Simulation summary

DFT (PBEsol) gives Ru₂In₃Pb in Fmmm a cell volume V (24 atoms) of 510.5 Å³.